Computed values

With GGA-PBEsol, we obtain for AlB2-type ScB2 an α_V/3 (300 K) of 5.657 ppm/°C, a mode-averaged Grüneisen parameter at T = 300 K of 1.242, a constant-pressure heat capacity at 300 K of 48.81 J/(mol K) and an entropy (298.15 K) of 33.12 J/(mol K). Experimentally, it has a linear thermal expansion coefficient of 7.1 10⁻⁶/K (293 to 873 K, average over directions). With PBEsol, harmonic, we obtain for SmPtSn in Pnma a PBEsol vibrational entropy S_vib at 298 K of 130.8 J/(mol K), a PBEsol-calculated frequency of the lowest-lying cell-doubling phonon (negative for an unstable mode) of 38 cm^-1, a PBEsol maximum zone-center phonon frequency without the nonanalytic term of 190 cm^-1, a mean vibrational frequency calculated with the PBEsol functional of 109 cm^-1, a ZPE (PBEsol) of 20.3 meV/atom and a top-to-bottom frequency ratio of the lowest-lying gap in the PBEsol phonon spectrum (1 when there is no gap) of 1.11. With PBEsol, harmonic, at constant volume, we obtain for YAuSiH in P-3m1 an isochoric heat capacity at T = 298 K from harmonic lattice dynamics (DFT-PBEsol) of 76.4 J/(mol K). Calculations on the nickel fluoride NiF3 in R-3, no. 148 with harmonic phonons (r2SCAN+U, with PBE+U's Born charges) yield a first phononic bandgap edge ratio f_upper/f_lower from r2SCAN+U (1 when there is no gap) of 1.22, a zero-point energy (r2SCAN+U) of 62.5 meV/atom, a r2SCAN+U vibrational entropy S_vib at 298 K of 78.0 J/(mol K) and a phonon heat capacity at 298 K in the harmonic approximation (r2SCAN+U) of 78.8 J/(mol K).